La3CO2 (Immm) / r²SCAN / DOS at the Fermi level 0.26 per eV per atom
monoclinic InAu2Bi (Pm) / r²SCAN (remark: doubtful: it relaxed to a cell whose proportions differ from the given one's by over 8%) / cell volume per atom 23.1 A^3/atom
trigonal SrMgPd2Si2 (P-3m1) / r²SCAN / compression modulus 82 GPa
tetragonal SrCa2Sn9 (P4/mmm) / r²SCAN / interband ε_2 at 3 eV 6.0 / interband ε_2 at 5 eV 5.0
orthorhombic Rb2CuTaS4 (Fddd), at 300 K / r2SCAN+rVV10 / lattice thermal conductivity κ_L 0.94 W m-1 K-1 / lattice thermal conductivity κ_l in the absence of isotopic disorder 0.94 W m-1 K-1 / phonon thermal conductivity κ_ph in grains of size 100 nm 0.80 W m-1 K-1 / thermal diffusivity of the lattice 0.67 mm²/s / isochoric volumetric heat capacity 1.39 MJ/(m³ K) / heat-capacity-weighted anharmonic phonon linewidth as a percentage of frequency 3.7
rhombohedral LiV2O4 (R-3m) / r2SCAN+U / percentage of solar radiation absorbed by an opaque slab 81 % / visible transmittance T_vis at a film thickness of 10 nm 97 % / absorptive part ε_2 of the interband dielectric function averaged from 800 to 2500 nm 7.1
tetragonal Cu3In (I4/mmm) / G₀W₀@r2SCAN / G0W0 electron lifetime at 2 eV 20.3 fs / G0W0 electron inelastic scattering length at 2 eV 22.0 nm / G0W0 electron inelastic scattering length at 5 eV 5.0 nm / quasihole lifetime at 2 eV from one-shot GW 26.4 fs / inelastic mean free path (IMFP) of 2 eV holes from G₀W₀ 6.7 nm
orthorhombic Ca4Pt4AlCd (Pmmn), 2 + 2 superlattice / PET-OMAD-S (machine-learned potential) / formation energy -0.87 eV per atom
rhombohedral ordered Mg0.5Zn0.5Te0.5Se0.5 (R3m) / r²SCAN / dE_g/dT at 300 K -0.62 meV/K / band gap ZPR -97 meV / band-gap renormalisation ΔE_g at T = 300 K -234 meV / thermal shift of the energy gap on going from 0 to 300 K -137 meV / average high-frequency dielectric constant ε_∞ 5.80
rhombohedral Sc4Rh2CuGa (R-3m) / r²SCAN / zz component of the Ga electric-field-gradient tensor in its principal axis system 0.01 ×10²¹ V/m²
cubic IrPb2 (Fm-3m) / revTPSS / cell volume per atom 23.7 A^3/atom
monoclinic MgSO4·H2O (C2/c), Cl atom occupying an O lattice site, site 4e at 0 0.88 0.25, in the growth that favours it most / r2SCAN with HSE06 band edges / formation energy in the +1 charge state with the Fermi level at the valence band maximum -0.94 eV / formation energy in the -1 charge state with the Fermi level at the valence band maximum 7.11 eV
3R-ZrCl2, at 300 K / r2SCAN+rVV10 / heat-carrier mean free path (median) 65 nm / median group speed of heat-conducting phonon modes 3.3 km/s / median lifetime of the phonons responsible for heat conduction 18 ps
Ti2Nb10InSn3 (Pmmm) / r²SCAN / d_NN(Nb–Nb) 2.57 Å / d_NN(Ti–Ti) 2.65 Å / shortest Ti–Sn bond length 2.94 Å / shortest Nb–Sn bond length 2.95 Å / shortest Ti–In bond length 2.95 Å
rock-salt ScBi, (110) facet, terminated by ScBi over ScBi / r2SCAN+rVV10 / γ_surf 1.17 J/m2
orthorhombic Ag6SnBi (Pmm2) / r²SCAN / per-atom electron population of the occupied Ag(4d) states 9.9 / centre of gravity of the occupied Ag 4d states with respect to the Fermi energy -5.03 eV / per-atom electron population of the occupied Sn(5s) states 1.7 / centre of gravity of the occupied Sn 5s states with respect to the Fermi energy -7.51 eV / per-atom electron population of the occupied Sn(5p) states 3.2 / centre of gravity of the occupied Sn 5p states with respect to the Fermi energy -3.24 eV
tetragonal LaCr2Si2C (P4/mmm), (101) facet, terminated by a half layer of CrC over Si / r²SCAN / WF 4.29 eV
monoclinic Sn2As2Te5 (Cm), on the lattice of Sn2Sb2Te5 / GGA-PBEsol / lowest q = 0 optical phonon frequency ν_opt (minus sign if imaginary) -81.77 cm^-1
Ra2CoB6O12 (R-3) / r2SCAN+U / formation energy -2.73 eV per atom
Rb3Cd2F7 (I4/mmm) / r2SCAN shifted to the HSE06 gap / n(0) 1.48 / optical dielectric constant 2.18 / n at 589 nm 1.49 / double refraction at long wavelengths 0.002 / refractive-index anisotropy at 589 nm 0.002 / constringence 79
FeNi2Rh5 (I4/mmm) / r²SCAN / maximum ρλ over the transport axes 8.94 ×10⁻¹⁶ Ω m² / spin polarization of the current 14 %
monoclinic ordered CuGaS1.5Te0.5 (C2) / r²SCAN (remark: without LO-TO splitting) / ω_max(Γ) 337 cm^-1
orthorhombic CaLaCu (Cmcm) / r²SCAN / formation energy -0.09 eV per atom
Ge/Si0.75Ge0.25 on Si(001) / HSE06 with spin–orbit coupling / conduction band offset (second layer relative to the first layer) -0.316 eV / valence band offset (first layer relative to the second layer) 0.796 eV / calculated band gap of the first layer 0.455 eV / calculated band gap of the second layer 0.935 eV